WC run on tetragonal NaKCd₂As₂ in P4mm finished: cell volume V = 150.3 Å³, number of formula units Z = 1